Simulation summary

compound  space group  method  result
Si2GeSn  Pmm2  PET-MAD-S 1.6 (machine-learned potential)  volume of the conventional unit cell (4 atoms) 96.52 Å³
K2PbI2F2  I4/mmm, tetragonal  optB86b-vdW  cell volume V 424.9 Å³; number of formula units Z 2; volume per atom 30.35 Å³